{"compound": "ErCd", "space_group": "Pm-3m", "method": "DFT (r2SCAN)", "energy above hull [meV/atom]": 0.0, "states at Fermi level [per eV per atom]": 0.74, "unenhanced Sommerfeld coefficient [mJ/(mol K²)]": 3.48, "density [g/cm³]": 9.28}
{"compound": "HfTa2Ga", "space_group": "Cmcm", "method": "DFT (r2SCAN)", "energy above hull [meV/atom]": 75, "cohesive energy [eV/atom]": 6.54, "states at Fermi level [per eV per atom]": 0.83, "unenhanced Sommerfeld coefficient [mJ/(mol K²)]": 7.84, "density [g/cm³]": 13.67, "formation energy with spin-orbit coupling [eV/atom]": -0.266}
{"compound": "Ba3Ag2Au3", "space_group": "Cmcm", "method": "DFT (r2SCAN)", "energy above hull [meV/atom]": 16, "cohesive energy [eV/atom]": 3.38, "states at Fermi level [per eV per atom]": 0.41, "unenhanced Sommerfeld coefficient [mJ/(mol K²)]": 7.68, "density [g/cm³]": 8.38, "formation energy with spin-orbit coupling [eV/atom]": -0.609}
{"compound": "Pd4Cu4Zn", "space_group": "I4/mmm", "method": "DFT (r2SCAN)", "energy above hull [meV/atom]": 56, "cohesive energy [eV/atom]": 3.92, "states at Fermi level [per eV per atom]": 0.31, "unenhanced Sommerfeld coefficient [mJ/(mol K²)]": 6.57, "density [g/cm³]": 10.4}
{"compound": "CaMg5Ga2", "space_group": "Immm", "method": "DFT (r2SCAN)", "energy above hull [meV/atom]": 13, "cohesive energy [eV/atom]": 2.25, "states at Fermi level [per eV per atom]": 0.35, "unenhanced Sommerfeld coefficient [mJ/(mol K²)]": 6.56, "density [g/cm³]": 2.71}
{"compound": "Y2Mo3Ge4", "space_group": "P21/c", "method": "DFT (r2SCAN)", "energy above hull [meV/atom]": 12, "cohesive energy [eV/atom]": 5.07, "states at Fermi level [per eV per atom]": 0.35, "unenhanced Sommerfeld coefficient [mJ/(mol K²)]": 7.47, "density [g/cm³]": 7.88}
{"compound": "YbYAgS3", "space_group": "C2/m", "method": "DFT (r2SCAN)", "energy above hull [meV/atom]": 75, "cohesive energy [eV/atom]": 4.79, "states at Fermi level [per eV per atom]": 0.41, "unenhanced Sommerfeld coefficient [mJ/(mol K²)]": 5.76, "density [g/cm³]": 5.98, "formation energy with spin-orbit coupling [eV/atom]": -1.801}
{"compound": "Ti3TaNi12", "space_group": "P4/mmm", "method": "DFT (r2SCAN)", "energy above hull [meV/atom]": 56, "cohesive energy [eV/atom]": 5.24, "states at Fermi level [per eV per atom]": 0.69, "unenhanced Sommerfeld coefficient [mJ/(mol K²)]": 25.9, "density [g/cm³]": 9.22, "formation energy with spin-orbit coupling [eV/atom]": -0.381}
{"compound": "RhZnIn2", "space_group": "P63/mmc", "method": "DFT (r2SCAN)", "energy above hull [meV/atom]": 60, "cohesive energy [eV/atom]": 3.26, "states at Fermi level [per eV per atom]": 0.21, "unenhanced Sommerfeld coefficient [mJ/(mol K²)]": 2.00, "density [g/cm³]": 9.04}
{"compound": "CaCeH5", "space_group": "I41md", "method": "DFT (r2SCAN)", "energy above hull [meV/atom]": 17, "cohesive energy [eV/atom]": 3.18, "states at Fermi level [per eV per atom]": 0.15, "unenhanced Sommerfeld coefficient [mJ/(mol K²)]": 2.52, "density [g/cm³]": 3.84}
{"compound": "Y6Te2Se", "space_group": "C2/m", "method": "r²SCAN+rVV10", "energy above hull [meV/atom]": 34, "cohesive energy [eV/atom]": 4.90, "states at Fermi level [per eV per atom]": 0.55, "unenhanced Sommerfeld coefficient [mJ/(mol K²)]": 11.70, "density [g/cm³]": 5.73, "formation energy with spin-orbit coupling [eV/atom]": -1.143}
{"compound": "Sc2FeAuC", "space_group": "P4/mmm", "method": "DFT (r2SCAN)", "energy above hull [meV/atom]": 0.0, "cohesive energy [eV/atom]": 5.36, "states at Fermi level [per eV per atom]": 0.30, "unenhanced Sommerfeld coefficient [mJ/(mol K²)]": 3.55, "density [g/cm³]": 7.58, "formation energy with spin-orbit coupling [eV/atom]": -0.625}
{"compound": "Y4SbP2", "space_group": "Cmcm", "method": "r²SCAN+rVV10", "energy above hull [meV/atom]": 21, "cohesive energy [eV/atom]": 5.40, "states at Fermi level [per eV per atom]": 0.59, "unenhanced Sommerfeld coefficient [mJ/(mol K²)]": 9.73, "density [g/cm³]": 4.97, "formation energy with spin-orbit coupling [eV/atom]": -1.503}
{"compound": "La2Ni2Zn15", "space_group": "R-3m", "method": "DFT (r2SCAN)", "energy above hull [meV/atom]": 49, "cohesive energy [eV/atom]": 2.34, "states at Fermi level [per eV per atom]": 0.42, "unenhanced Sommerfeld coefficient [mJ/(mol K²)]": 18.6, "density [g/cm³]": 7.60}
{"compound": "Zr3Ni6P5", "space_group": "Pmmn", "method": "DFT (r2SCAN)", "energy above hull [meV/atom]": 46, "cohesive energy [eV/atom]": 5.44, "states at Fermi level [per eV per atom]": 0.44, "unenhanced Sommerfeld coefficient [mJ/(mol K²)]": 14.6, "density [g/cm³]": 7.03}
{"compound": "Ba3Sc2Bi4", "space_group": "C2/m", "method": "r²SCAN+rVV10", "energy above hull [meV/atom]": 67, "cohesive energy [eV/atom]": 3.80, "states at Fermi level [per eV per atom]": 0.19, "unenhanced Sommerfeld coefficient [mJ/(mol K²)]": 3.96, "density [g/cm³]": 6.36, "formation energy with spin-orbit coupling [eV/atom]": -0.974}